DFT results

| formula | space group | functional | unit cell volume (8 atoms) [Å³] |
|---|---|---|---|
| HfTiC2 | P4/nmm | MACE-MPA-0 (machine-learned potential) | 92.44 |